Calculated properties

[r²SCAN+U] LiSrCoF6 in P21/c: absolute value of the nuclear quadrupole coupling constant of strontium = 16.1 MHz, highest-frequency Sr NQR line = 2.53 MHz, cobalt electric field gradient (Vzz) = 21.6 ×10²¹ V/m², EFG asymmetry parameter η at the Co site = 0.13, absolute value of the nuclear quadrupole coupling constant of cobalt = 219 MHz, highest-frequency Co NQR line = 46.8 MHz
[HSE] AlB2-type B2Zr in P6/mmm, #191, ε_[1-100] = -2%, uniaxial: theoretical E_gap = 0.00 eV
[r²SCAN] Li6WN4 in P42/nmc: energy above the hull (EAH) = 0.0 meV per atom, cohesive energy of the solid = 4.24 eV per atom, mass per unit volume = 4.33 g/cm3, formation energy E_f calculated with spin–orbit coupling (SOC) = -0.909 eV per atom
[r²SCAN] calcium magnesium oxide CaMg3O4 in Cmmm, #65: volume per atom = 10.5 Å³/atom
[r²SCAN shifted to the HSE06 gap] HLaO5S in P21/c, #14: long-wavelength index of refraction = 1.69, electronic part of the relative permittivity (εel) = 2.86, real refractive index (589 nm) = 1.70, birefringence in the long-wavelength limit = 0.015, birefringence Δn at 589 nm = 0.016, constringence = 76
[r²SCAN] chromium indium boride Cr2InB in P63/mmc, #194 (remark: without LO-TO splitting): highest phonon wavenumber at q = 0 (without LO–TO splitting) = 669 cm-1
[r²SCAN+rVV10] GeNb2Te4 in P21/c, #14, excess electron self-trapped as a small polaron (remark: no self-trapped carrier was found): EST = 0.00 eV
[r²SCAN] potassium gallium chloride K2GaCl5 in I4mm, #107: electron band mass = 0.64 m_e
[r²SCAN+rVV10] yttrium gallium telluride YGaTe in P-3m1, #164, (0001) surface plane: surface energy γ = 0.16 J m-2
[GFN1-xTB (tight binding)] Nb2MoReSe8 in P3m1, -3% biaxial strain in the (0001) plane (remark: doubtful: it relaxed to a cell whose proportions differ from the given one's by over 8%): mean density of states in a window of roughly ±0.4 eV centred on EF = 0.768 states/eV per atom, total energy per atom referenced to zero strain = 11.57 meV per atom, avg. in-plane stress (+ = tension) = -3.336 GPa
[r²SCAN+rVV10] L-FOSb(102) surface, outermost layer a half layer of Sb, subsurface F (out of OF), O and Sb, from the bulk band edges: surface ionization potential (IP) = 5.36 eV
[r²SCAN] BiO6RuSb(10-10) surface in P-31c, #163, outermost layer Sb (out of RuSb), subsurface a half layer of O, a half layer of O, Ru (out of RuSb) and Bi2O4, from the bulk band edges: surface EA = 4.99 eV